Calculated properties

Formula & Space group & System & Method & Magnetization M [μ_B/atom] & observed \\
\hline
rhombohedral BaLaCoRuO$_6$ & R3 & - & r2SCAN+U & 0.00 & - \\
hexagonal Sc$_2$HfC$_2$I & P6$_3$/mmc & - & r2SCAN & 0.00 & - \\
rhombohedral BiFeO3 & R3c & -1% biaxial strain in the (10-10) plane & r2SCAN & 0.00 & BiFeO3 (perovskite): saturation moment per atom 0.01 μB (in a saturating field, 5 K, weak ferromagnetism of canted antiferromagnet, epitaxial film, SQUID magnetometry) \\
monoclinic TlPb$_2$PuBr$_8$ & P2/m & - & r2SCAN+rVV10 & 0.42 & - \\
Pd3Al2 & I4/mmm & - & r2SCAN & 0.00 & - \\
tetragonal Ti$_{12}$PtIn$_3$ & P4/mmm & - & r2SCAN & 1.04 & - \\
triclinic C$_{10}$H$_{10}$FeN$_4$O$_{10}$ & P-1 & - & mTASK & 0.11 & - \\
monoclinic TiMn$_4$Ga & C2/m & - & r2SCAN & 0.00 & - \\
Bi3InSe6 & R3m & - & r2SCAN+rVV10 & 0.00 & - \\
hexagonal LiW$_3$Te$_3$ & P6$_3$/m & - & r2SCAN+rVV10 & 0.00 & - \\
monoclinic Rb$_3$Fe$_2$GaO$_6$ & P2$_1$ & - & HSE06 & 0.00 & - \\
TiAg & Pmma & - & PBEsol & 0.19 & - \\
ε-Bi$_2$O$_3$ & Pccn & - & r2SCAN+rVV10 & 0.00 & - \\
monoclinic Rb$_3$Tl$_4$Cl$_8$ & C2/m & - & r2SCAN+rVV10 & 0.00 & - \\
hexagonal Na$_3$VO$_4$ & P6$_3$mc & - & r2SCAN & 0.00 & - \\
Fe3RhIr2 & Cmmm & - & r2SCAN & 0.00 & - \\